Simulation summary

Formula & Space group & Case & Functional & Result \\
\hline
ThMn2Ge2 & I4/mmm & - & DFT (r2SCAN) & states at Fermi level with spin-orbit coupling 0.26 per eV per atom \\
Li$_2$ZnSe$_2$ & P3m1, trigonal & - & r²SCAN+rVV10 & field gradient Vzz (Zn) -1.49 ×10²¹ V/m²; field gradient's asymmetry (Zn) 0.00; quadrupole coupling size (Zn) 4.39 MHz; highest NQR line (Zn) 1.32 MHz \\
Ba$_2$TaO$_3$N & Cmcm, orthorhombic & - & DFT (r2SCAN) & gap slope with pressure -5.1 meV/GPa; theoretical gap slope with log volume 0.59 eV; theoretical least direct gap slope with log volume 0.59 eV; hydrostatic bulk modulus 117 GPa \\
YAlCO & R$\bar{3}$m, rhombohedral & uniaxial [11$\bar{2}$0] strain of -2.4% & AM05 & theoretical band gap 0.29 eV \\